Simulation summary

Task: estimate the HSE result for electrons trapped by the film itself in amorphous SiO2 (mean over sites) (remark: this method failed its lab check; a learned potential made the glass; HSE06 spreads holes too much in silica).
Answer: E(2−/−) - E_VBM 6.70 eV, E_CBM - E(2−/−) 0.80 eV, E(2−/0) - E_VBM 7.19 eV and E_CBM - E(2−/0) 0.30 eV

Q: What does r²SCAN give for the cubic barium zirconate (100) surface (space group Pm-3m, #221)?
A: The specific surface energy is 1.18 J/m².

Q: What does r²SCAN give for the LiNiH3 (110) surface (space group Pm-3m, #221) (outermost layer a half-occupied layer of H, subsurface LiNiH)?
A: The half the trace of the surface stress tensor (tensile positive) is 1.5 N/m.

Task: estimate the r2SCAN+U result for BiNiSbO6 (space group P4_2nm, #102) (at 300 kelvin).
Answer: lattice thermal conductivity along the a axis within a single 100 nm grain 8.7 W/m-K, lattice thermal conductivity along the b axis within a single 100 nm grain 8.7 W/m-K and lattice thermal conductivity along the c axis within a single 100 nm grain 7.9 W/m-K